First-principles data

The 189Os Mössbauer spectrum of monoclinic OsO2F3 (Pc) was studied in r2SCAN+rVV10, where its mean IS (rel. to Ir-189 source) equals -1.75 mm/s.